Computed values

1. K3AcU2Te6 in C2/m: r2SCAN+rVV10 calculated least direct gap 0.45 eV
2. Ba₄NaB₁₀O₁₈ClF₂ in P2₁/c, no. 14: HSE06 calculated least direct gap 6.69 eV, calculated band gap with spin-orbit coupling 6.69 eV
3. Y₄N₂Te₂S in C2/m, no. 12: HSE06 calculated least direct gap 1.78 eV, calculated band gap with spin-orbit coupling 1.51 eV, calculated least direct gap with spin-orbit coupling 1.73 eV
4. RaN in C2/m, no. 12: HSE06 calculated least direct gap 0.91 eV, calculated band gap with spin-orbit coupling 0.88 eV
5. Tl₂LiKCl₈ in I4̄, no. 82: r2SCAN+rVV10 calculated least direct gap 2.45 eV, calculated band gap with spin-orbit coupling 2.44 eV
6. MnCaO₂ in R3̄m, no. 166: r2SCAN+U calculated least direct gap 3.32 eV
7. VP2O7 in P-1: HSE06 calculated least direct gap 2.96 eV
8. NpMnRbO₆ in P312, no. 149: HSE06 calculated least direct gap 2.93 eV, calculated band gap with spin-orbit coupling 2.63 eV
9. RbSnGeSiP3 in Cmc21: HSE06 calculated least direct gap 1.89 eV
10. WK₂Br₂Cl₄ in I4/m, no. 87: HSE06 calculated least direct gap 1.51 eV
11. GdTl₉Te₆ in I4/m, no. 87: HSE06 calculated least direct gap 1.04 eV
12. Mn₂ZnSiS₅ in Cmm2, no. 35: r2SCAN calculated least direct gap 2.73 eV
13. C₂₄H₁₆Cl₂Cu₂N₂O₂ in P1̄, no. 2: HSE06 calculated least direct gap 2.23 eV, calculated band gap with spin-orbit coupling 1.95 eV
14. ZrAg₂Cl₆ in R3̄, no. 148: HSE06 calculated least direct gap 4.08 eV, calculated band gap with spin-orbit coupling 3.90 eV
15. C₂H₃KN₄O₄ in P2₁/c, no. 14: HSE06 calculated least direct gap 3.31 eV, calculated band gap with spin-orbit coupling 3.30 eV
16. RaC2O4·H2O in C2/m: r2SCAN calculated least direct gap 3.77 eV, calculated band gap with spin-orbit coupling 3.62 eV
17. Na2S2O6 in P-31m: HSE06 calculated least direct gap 6.53 eV, calculated band gap with spin-orbit coupling 6.53 eV
18. RbSbOSe in Cc, no. 9: HSE06 calculated least direct gap 2.82 eV, calculated band gap with spin-orbit coupling 2.60 eV, calculated least direct gap with spin-orbit coupling 2.76 eV
19. MnAl2H5 in I4mm: HSE06 calculated least direct gap 2.36 eV, calculated band gap with spin-orbit coupling 1.17 eV
20. Na3Li3MgBr8 in R-3m: HSE06 calculated least direct gap 5.69 eV, calculated band gap with spin-orbit coupling 5.51 eV, calculated least direct gap with spin-orbit coupling 5.51 eV
21. K4ZnAs2 in R-3m: HSE06 calculated least direct gap 1.49 eV, calculated band gap with spin-orbit coupling 1.42 eV
22. K2NpSe3 in C2/m: r2SCAN+rVV10 calculated least direct gap 1.42 eV, calculated band gap with spin-orbit coupling 1.15 eV
23. MnB₂O₄ in P2₁/c, no. 14: HSE06 calculated least direct gap 6.05 eV
24. K2MnAuBr6 in I4/m: HSE06 calculated least direct gap 1.11 eV, calculated band gap with spin-orbit coupling 0.94 eV